Simulation summary

Within PBE0-1/3, trigonal W2Mo2S5Te3 (P3m1, no. 156) (-1.6% uniaxial strain along [11-20]) is found to have a calculated band gap of 1.67 eV.
Within r²SCAN, NaLiSi2O5·2H2O (C2/c) is found to have a rms displacement along one axis at 0 K (Na) of 0.071 Å, a rms displacement along one axis at 0 K (Li) of 0.081 Å, a rms displacement along one axis at 0 K (H) of 0.142 Å, a rms displacement along one axis at 0 K (Si) of 0.042 Å and a rms displacement along one axis at 0 K (O) of 0.065 Å.
The 99Ru Mössbauer spectrum of cubic HfMnRuRh (F-43m, no. 216) was studied in r²SCAN, where its field gradient's asymmetry (Ru) equals 0.00.
orthorhombic FePd2Pt (Fmmm, no. 69) was studied in EAM (force field), where its volume equals 13.8 Å³ per atom.
the cubic Fr2NaBiBr6(210) surface (Fm-3m, no. 225) was studied in r²SCAN, where its surface energy equals 0.19 J/m².
Within r2SCAN+rVV10, rhombohedral Cs6BaBr8 (R-3, no. 148) is found to have a distance to the next valence band of 0.00 eV.
Within r2SCAN with HSE06 band edges, Mo3Si/Si(110), with As segregation (remark: this method failed its lab check) is found to have an electron barrier of 0.37 eV and a hole barrier of 0.75 eV.
Within r2SCAN+U, Sr2TiTaO6 (P-1) is found to have an electrons per atom (filled shells, Ti 3d) of 2.1, a band centre from the valence band top (filled shells, Ti 3d) of -3.72 eV, an electrons per atom (filled shells, Ta 5d) of 2.4, a band centre from the valence band top (filled shells, Ta 5d) of -6.42 eV, an electrons per atom (filled shells, O 2p) of 5.1 and a band centre from the valence band top (filled shells, O 2p) of -4.95 eV.
orthorhombic AgAu2PS4 (I222, no. 23) was studied in r2SCAN+SOC, where its valence spin splitting equals 4 meV, its valence spin splitting coefficient α equals 0.23 eV Å and its conduction spin splitting equals 100 meV.
Zr4RhIr (I422) was studied in r²SCAN, where its elastic constant (C11) equals 180 GPa, its elastic constant (C12) equals 169 GPa, its elastic constant (C13) equals 77.1 GPa, its elastic constant (C33) equals 187 GPa, its elastic constant (C44) equals 27.9 GPa and its elastic constant (C66) equals 20.4 GPa.
monoclinic TiSiGe (P2/c, no. 13) was studied in GGA-PBEsol, where its density of states within about 0.4 eV of the Fermi level equals 0.370 states/eV per atom.
Within r²SCAN, tetragonal La2Pd3Ga4Al (P-4m2, no. 115) (remark: metallic, and in good metals electrons carry most of the heat) is found to have a bulk over shear modulus of 3.72, a longitudinal sound speed of 4.26 km/s, a transverse sound speed of 1.90 km/s, a mean sound speed of 2.14 km/s, a Debye temperature of 236 K and a minimum lattice thermal conductivity of 0.61 W/(m K).
Within HSE, tetragonal RaMoO3 (P4/mmm, no. 123) is found to have a sizes of the largest moments within atomic spheres (Mo) of 0.98 μB.
Within r²SCAN, orthorhombic Zr3Mo (Imm2, no. 44) is found to have a mean Bader basin volume (Zr) of 19.2 Å³ and a mean Bader basin volume (Mo) of 26.9 Å³.
Within r²SCAN, monoclinic Y6ZnS5 (C2/m, no. 12) is found to have a mean Bader basin volume (Y) of 15.6 Å³, a mean Bader basin volume (Zn) of 30.8 Å³ and a mean Bader basin volume (S) of 27.5 Å³.
Within r2SCAN+U with independent particles and HSE06's gap, where absorption reaches 1 per μm, Ni2GeO4 (Fd-3m) (gap: HSE06, wavelength: 589, thickness: 500) (remark: 0.89 eV above the gap) is found to have a photon energy at which absorption reaches 1 per μm of 4.79 eV.
gamma′-GaSe (R-3m) (at 600 K) was studied in r2SCAN+rVV10, where its median speed (heat carriers along the best direction) equals 1.8 km/s and its median lifetime (heat carriers along the best direction) equals 21 ps.
Within r²SCAN, TiCu3Ga (Cmcm) is found to have an elastic constant (C44) of 88.1 GPa, an elastic constant (C55) of 28.4 GPa and an elastic constant (C66) of 106 GPa.
Within GGA-PBEsol, orthorhombic rubidium germanium chloride (RbGeCl3) (Pmn2_1, no. 31) is found to have a lowest optical phonon at the zone centre (negative if imaginary) of -73.08 cm⁻¹.
Within r²SCAN, hexagonal potassium calcium carbonate fluoride (KCa(CO3)F) (P-6m2, no. 187) is found to have a strongest Raman line of 149 cm-1, a strongest Raman line percent of area of 62, a strongest Raman line efficiency of 66 ×10⁻⁹ per cm per sr, a total Raman efficiency of 110 ×10⁻⁹ per cm per sr and a mean electronic permittivity of 2.33.
NaLi2PS4 (I-42m) was studied in r²SCAN, where its shear modulus equals 14 GPa and its Young's modulus equals 37 GPa.
the hexagonal Sr2PdGa3(11-20) surface (P-6m2, no. 187) (4.3 Å film) was studied in r2SCAN-L (remark: doubtful: it includes the strain energy of another functional's geometry), where its surface energy equals 0.80 J/m².
monoclinic NaPuO4 (P2_1/c, no. 14) was studied in HSE, where its calculated least direct gap equals 3.28 eV.
Within HSE, Ce2SnS5 (Pbam) is found to have a calculated band gap of 0.59 eV.